Simulation summary

Compound	Space group	Case	Theory	Remark	Result	measured
orthorhombic LaScC	Pmmn, no. 59	-	r2SCAN+rVV10	-	field gradient Vzz (La) -13.5 ×10²¹ V/m²; field gradient's asymmetry (La) 0.42; quadrupole coupling size (La) 67.0 MHz; highest NQR line (La) 14.1 MHz; field gradient Vzz (Sc) -5.99 ×10²¹ V/m²; field gradient's asymmetry (Sc) 0.24	-
trigonal sulfur (S)	P3_121, no. 152	-	HSE06	-	calculated least direct gap 3.28 eV; calculated band gap with spin-orbit coupling 2.94 eV	S (native sulfur, Fddd): band gap = 2.6 eV (approximate)
tetragonal TiTa2Ir9	P4/mmm, no. 123	-	r2SCAN	-	reflectance (450 nm) 61 %; reflectance (550 nm) 60 %; reflectance (633 nm) 56 %; reflectance (650 nm) 54 %	-
CaMgZnGa2	I-4m2	-	r2SCAN	-	resistivity times mean free path along worst axis 13.3 ×10⁻¹⁶ Ω m²	-
orthorhombic Rb2PdSe2	Immm, no. 71	-	r2SCAN+rVV10	-	shear modulus 15.3 GPa; Young's modulus 39.8 GPa; Poisson ratio 0.30; density 5.02 g/cm³; hydrostatic bulk modulus 31.9 GPa; universal anisotropy index 2.4	-
Cs3Zr2Cl9	P63/mmc	-	r2SCAN+rVV10	-	field gradient Vzz (Zr) -11.0 ×10²¹ V/m²; field gradient's asymmetry (Zr) 0.00; quadrupole coupling size (Zr) 46.7 MHz; highest NQR line (Zr) 14.0 MHz	-
tetragonal FeRu4Ir4	I4/mmm, no. 139	-	r2SCAN	-	absorption of a small sphere in water (400 to 700 nm) 6.5 μm²/μm³; absorption of a small sphere in water (700 to 1350 nm) 1.8 μm²/μm³	-
defect spinel Zn2Ti3O8	-	O_i center, at the chemical potential limit most favorable to the defect	r2SCAN with HSE06 band edges	-	formation energy with Fermi level in mid gap 2.58 eV	-
cubic MnRuPdGa	F-43m, no. 216	-	r2SCAN+SOC	-	orbital moments (spins along [1 −1 1], Pd) 0.003 μB; orbital moments (spins along [110], Ru) 0.014 μB; orbital moments (spins along [110], Pd) 0.005 μB	-
P-4m2 AlInAs2(100) [zincblende (110)] covered by P3_121 IrGe4(10-11)	-	-	r2SCAN+rVV10	-	shortest distance across 2.49 Å; interface dipole 0.0460 eV	-
triclinic C24H24CuN6O8S2	P-1, no. 2	-	r2SCAN+rVV10	-	mean electron mass 14.00 m_e	-
orthorhombic Na2NiO2	Cmc2_1, no. 36	at T = 600 K	r2SCAN+U	-	lattice thermal conductivity within one 100 nm grain (a) 9.0 W/(m K); lattice thermal conductivity within one 100 nm grain (b) 2.0 W/(m K); lattice thermal conductivity within one 100 nm grain (c) 1.7 W/(m K)	-
Sc5Mg5Ag2	C2/m	-	r2SCAN	-	mean Bader charge (Sc) 1.04 e; mean Bader charge (Mg) 0.28 e; mean Bader charge (Ag) -3.29 e	-
Hf5Si3 contact to Si(001), with interfacial Er	-	-	r2SCAN	-	interface energy 0.61 J/m²	-
orthorhombic BaGa2O3S	Imm2, no. 44	mobile electrons	r2SCAN+SOC	-	Seebeck coefficient at 300 K (doping 1e+18 per cm³) -363 μV/K; Seebeck coefficient at 300 K (doping 1e+19 per cm³) -177 μV/K; Seebeck coefficient at 300 K (doping 1e+20 per cm³) -52 μV/K	-
orthorhombic Ru2CuAl3	Cmmm, no. 65	same cell size and shape as Ru2AuAl3	PET-OMAD-S (machine-learned potential)	-	lowest optical phonon at the zone centre (negative if imaginary) 124.5 cm⁻¹	-
orthorhombic FrRb3TeSe	I2_12_12_1, no. 24	-	PBEsol	-	mean electronic relative permittivity 3.643; long-wavelength refractive index (mean over directions) 1.909	-
NaAlO2	I-42d	-	HSE06	-	calculated band gap 5.89 eV	-
rhombohedral Cd6HgS5Se2	R3m, no. 160	V_Cd^{0} center (site 6 of 6), 42 atoms per supercell, pure elements as reference	r2SCAN	-	defect formation energy 4.46 eV	-
rhombohedral La4InAl3	R-3m, no. 166	-	r2SCAN	-	plasma frequency 3.12 eV; rms Fermi velocity 5.84 ×10⁵ m/s; resistivity times mean free path 34.2 ×10⁻¹⁶ Ω m²; lowest plasma frequency 2.96 eV; highest plasma frequency 3.20 eV; resistivity times mean free path along best axis 32.9 ×10⁻¹⁶ Ω m²	-
tetragonal SbVO4	I4_1md, no. 109	neutral vanadium-on-antimony antisite defect, simulation box of 24 atoms	PBE0	doubtful: the run may have ended in a false, metastable or unconverged electronic or spin state	calculated gap between filled and empty levels 0.000 eV	-
monoclinic ScTaS4	C2/m, no. 12	-	r2SCAN+rVV10	-	elastic constant (C44) 51.6 GPa; elastic constant (C55) 32.3 GPa; elastic constant (C66) 19.7 GPa; elastic constant (C15) -9.0 GPa; elastic constant (C25) -5.6 GPa; elastic constant (C35) -35.3 GPa	-
Ba2Ca2Sb2F	I4/mmm	-	r2SCAN+rVV10	-	net spin moment (with spin-orbit coupling) 0.97 μB per formula unit	-
Ti2Ni3Si	P63/mmc	-	PBEsol	-	shear modulus 110 GPa; Young's modulus 279 GPa	-